C6H4BrNO3 (P21/c) | rVV10 | direction-averaged hole mass mh (harmonic mean) 1.373 mₑ
Bi₂S₃ (R3̄c, No. 167) | r²SCAN+rVV10 shifted to the HSE06 gap | index of refraction at 589 nm for light polarized perpendicular to the c-axis 4.42 | nc(589 nm) 4.12
Mn₅LaSi₃ (Cmcm, No. 63) | r²SCAN | ⟨q_Bader⟩(La) 1.57 e | ⟨q_Bader⟩(Mn) 0.32 e | ⟨q_Bader⟩(Si) -1.05 e
TiHfS₄ (Pmn2₁, No. 31) | DFT-LDA | formation energy from the elements -1.53 eV per atom